Calculated properties

* Co3Si [I4/mcm], (101) surface, 8.0 Å film: PBEsol+DMFT γ_el 51.12 mJ/(mol K²)
* RbCrTeO6 [P312], at a pressure of 15 GPa: PBEsol+DMFT γ_el 45.486 mJ/(mol K²)
* La3Ag2NiSn3 intermetallic [P-62m]: PBEsol+DMFT γ_el 14.022 mJ/(mol K²)
* Ta5VC3 [P3m1]: PBEsol+DMFT γ_el 6.975 mJ/(mol K²)
* LuNiGa5 intermetallic [P4/mmm]: PBEsol+DMFT γ_el 5.838 mJ/(mol K²)
* terbium nickel antimonide TbNiSb2 [P4/nmm]: PBEsol+DMFT γ_el 6.864 mJ/(mol K²)
* CaRuAl2 intermetallic [P4/mmm]: PBEsol+DMFT γ_el 3.636 mJ/(mol K²)
* ordered LaNiSn0.5Si0.5As [P4mm], (001) plane strained biaxially by -0.5%: PBEsol+DMFT γ_el 6.168 mJ/(mol K²)
* NiCo2Cu2Al intermetallic [Imm2], in the unit cell of IrCo2Cu2Al: PBEsol+DMFT γ_el 72.30 mJ/(mol K²)
* PtPd4Ni4 intermetallic [I4/mmm]: PBEsol+DMFT γ_el 107.28 mJ/(mol K²)
* Y2TiAu6 [P6/mmm]: PBEsol+DMFT γ_el 23.400 mJ/(mol K²)
* tungsten molybdenum niobium oxide WMo2NbO8 [P2/m], in the unit cell of WMo2VO8: PBEsol+DMFT γ_el 22.50 mJ/(mol K²)
* calcium nickel tin germanide CaNiSnGe2 [I4mm]: PBEsol+DMFT γ_el 4.825 mJ/(mol K²)
* ZrNbAl4 intermetallic [F-43m]: PBEsol+DMFT γ_el 5.172 mJ/(mol K²)
* palladium copper oxide Pd3CuO [Pm-3m]: PBEsol+DMFT γ_el 11.630 mJ/(mol K²)
* Lu2PdAg intermetallic [P4/mmm]: PBEsol+DMFT γ_el 5.436 mJ/(mol K²)
* vanadium palladium nitride VPdN2 [I-42d]: PBEsol+DMFT γ_el 9.788 mJ/(mol K²)
* MoAl4 intermetallic [I4/m]: PBEsol+DMFT γ_el 8.030 mJ/(mol K²)
* Ru2Pt intermetallic [P-6m2]: PBEsol+DMFT (remark: doubtful: differences from other cells or methods may come from unequal k-meshes, smearings or other settings) γ_el 9.153 mJ/(mol K²)
* Zr3Ti3CoS2 [P-62m]: PBEsol+DMFT γ_el 17.145 mJ/(mol K²)
* vanadium oxide VO [P4/nmm]: PBEsol+DMFT γ_el 5.758 mJ/(mol K²)
* VB [Pnma]: PBEsol+DMFT γ_el 1.552 mJ/(mol K²)
* Ag2V3S6Se [P-62m], (10-10) surface, 9.4 Å film: PBEsol+DMFT γ_el 43.46 mJ/(mol K²)
* Heusler TaCo2Al: PBEsol+DMFT γ_el 19.424 mJ/(mol K²)
* Ti2SiPTe2 [P-4m2], in the unit cell of Hf2SiPTe2: PBEsol+DMFT γ_el 5.784 mJ/(mol K²)
* manganese cobalt phosphide MnCoP4 [P2/m], in the unit cell of MnRuP4: PBEsol+DMFT γ_el 18.378 mJ/(mol K²)
* Ti6P2O [C2/m]: PBEsol+DMFT γ_el 18.846 mJ/(mol K²)
* MoMnFeZn intermetallic [F-43m]: PBEsol+DMFT γ_el 32.060 mJ/(mol K²)
* palladium thallium selenide PdTlSe [C2/m]: PBEsol+DMFT γ_el 0.579 mJ/(mol K²)
* iridium molybdenum oxide IrMoO5 [Amm2], at a pressure of 8 GPa: PBEsol+DMFT γ_el 4.256 mJ/(mol K²)
* zirconium iron germanide Zr4Fe7Ge6 [Im-3m]: PBEsol+DMFT γ_el 149.14 mJ/(mol K²)
* ordered ZrTiSi0.25Ge0.75 [I4mm]: PBEsol+DMFT γ_el 8.091 mJ/(mol K²)